First-principles data

DFT (r2SCAN) run on TlCu2O2(SeO4)2 (C2/m) finished: shear modulus = 15.4 GPa, Young's modulus = 38.1 GPa, Poisson ratio = 0.23, density = 4.81 g/cm³, hydrostatic bulk modulus = 21.6 GPa, universal anisotropy index = 1.1
r2SCAN+rVV10 run on CaCl2·H2O (Pnma, #62) finished: nearest neighbours (O–H) = 0.97 Å, nearest neighbours (H–Cl) = 2.41 Å, nearest neighbours (Ca–O) = 2.48 Å
the RPA on formation and cohesion (on r2SCAN's orbitals) run on Ti5Si3C (P6_3/mcm, #193) (remark: from hcp Ti) finished: formation energy by the RPA = -0.80 eV per atom
r2SCAN with HSE06 band edges run on BeCdGe2P4 (I-4, #82), vacant phosphorus site (Va_P) (remark: further charges may be stable) finished: zero phonon line (electron capture at charge 0) = 0.99 eV, relaxation energy (electron capture at charge 0) = 0.21 eV, mean phonon energy (electron capture at charge 0) = 33 meV, lower bound on the Huang Rhys factor (electron capture at charge 0) = 6.4, classical barrier to nonradiative capture (electron capture at charge 0) = 0.74 eV, emission peak if radiative (electron capture at charge 0) = 0.78 eV
DFT (r2SCAN) run on Ca7Pd3 (P6_3mc, #186) finished: states at the Fermi level per eV per atom of its element (Ca 3d) = 0.48, states at the Fermi level per eV per atom of its element (Pd 4d) = 0.071
r2SCAN+rVV10 with HSE06 band edges run on ML InSe contacted by V(100) (remark: the sheet didn't stay whole; this method failed a lab check: a barrier's change between two contacts, against spectra) finished: electron barrier = 0.975 eV, hole barrier = 1.437 eV
r2SCAN+rVV10 run on CuHg2GaSe4 (I-4, #82) finished: electrons per atom (filled shells, Ga 4p) = 1.7, electrons per atom (filled shells, Se 4p) = 4.8, band centre from the Fermi level (filled shells, Se 4p) = -3.32 eV
DFT (r2SCAN) run on Sr2AuUS5 (Cmc21) finished: nearest neighbours (Au–S) = 2.39 Å, nearest neighbours (U–S) = 2.61 Å, nearest neighbours (Sr–S) = 2.95 Å
DFT (r2SCAN) run on CaPd3Al (Cm) finished: colour CIELAB (L*) = 78, colour CIELAB (a*) = 1, colour CIELAB (b*) = 4, colour CIELAB (C*) = 4
r2SCAN+rVV10 shifted to the HSE06 gap run on Rb2LaNpTe4 (P2/m, #10) finished: calculated onset above band gap = 0.19 eV, onset of direct absorption at 10 per μm = 2.53 eV, direct absorption at 589 nm = 0.30 per μm, efficiency of an ideal solar cell 0.5 μm thick by direct absorption = 18.0 %
DFT (r2SCAN) run on Nb4GaC2 (R-3m, #166) finished: shear modulus = 95.3 GPa, Young's modulus = 247 GPa, Poisson ratio = 0.29, density = 7.69 g/cm³, hydrostatic bulk modulus = 200 GPa, universal anisotropy index = 0.63
r2SCAN+U run on Nd2Co(SO4)2(TeO3)2 (P-1) finished: other spins edge below the valence band top = 0.09 eV, other spins edge above the conduction band bottom = 0.41 eV